First-principles data

* Ag2Ba2TeSF2 [P4mm, No. 99], p-type conduction: HSE06 with spin–orbit coupling Seebeck coefficient at 900 K (doping 1e+18 per cm³) 647 μV/K, Seebeck coefficient at 900 K (doping 1e+19 per cm³) 450 μV/K, Seebeck coefficient at 900 K (doping 1e+20 per cm³) 259 μV/K, Seebeck coefficient at 900 K (doping 1e+21 per cm³) 121 μV/K
* Rh4CaAs3 [P4/mmm, No. 123], P substituting for As (8-fold site), 1-in-12 replacement: r2SCAN meta-GGA lattice constant a 4.068 Å, lattice constant c 8.118 Å, mean distance from the doped site to its 8 nearest neighbours 2.431 Å, change in volume per atom -0.865 %
* ZnPt2Sc3 [P-3m1, No. 164]: r2SCAN meta-GGA states at the Fermi level 0.57 per eV per atom
* Sn2Ag14Te9 [P-1, No. 2]: r2SCAN+rVV10 electron mass (at 18° from the normal to the ac plane) 0.13 m_e, electron mass (at 18° from a) 0.16 m_e, electron mass (at 8° from the normal to the ab plane) 0.77 m_e
* Ga3CuSr2 [Fmmm, No. 69]: r2SCAN meta-GGA electrons per atom (filled shells, Cu 3d) 9.8, band centre from the Fermi level (filled shells, Cu 3d) -2.86 eV, electrons per atom (filled shells, Ga 4s) 1.3, band centre from the Fermi level (filled shells, Ga 4s) -6.16 eV, electrons per atom (filled shells, Ga 4p) 2.7, band centre from the Fermi level (filled shells, Ga 4p) -1.94 eV
* Pm-3m YAg(110) on P-3m1 HfS2(0001): r2SCAN+rVV10 with HSE06 band edges (remark: this method failed a lab check: a barrier's change between two metals on one substrate) electron barrier 0.215 eV, hole barrier 1.63 eV
* Ag2Au6Sb [C2/m]: r2SCAN meta-GGA states at the Fermi level per eV per atom of its element (Ag 4d) 0.059, states at the Fermi level per eV per atom of its element (Au 5d) 0.091, states at the Fermi level per eV per atom of its element (Sb 5s) 0.093, states at the Fermi level per eV per atom of its element (Sb 5p) 0.59
* hP12-tungsten diboride [P6_3/mmc, No. 194]: r2SCAN meta-GGA absorption of a small sphere in water (400 to 700 nm) 15 μm²/μm³, absorption of a small sphere in water (700 to 1350 nm) 4.9 μm²/μm³
* C54 titanium disilicide [Fddd, No. 70], -1.2% strain applied along the [100] axis: HSE06 hybrid DFT lowest optical phonon at the zone centre (negative if imaginary) 199.3 cm⁻¹
* V2WMn3 [P4/mmm]: r2SCAN meta-GGA density 9.35 g/cm³
* powellite (calcium molybdenum oxide), interstitial Mo: HSE06 hybrid DFT emission width at 300 K (electron capture at charge +3) 0.65 eV
* yttrium molybdate (Y2Mo3O12) [C2/c, No. 15]: HSE06 hybrid DFT calculated band gap 4.63 eV; vs observed: Y2Mo3O12 (phase not stated): optical gap 4.1 eV (undoped, sol-gel sample, absorbs water, optical absorption)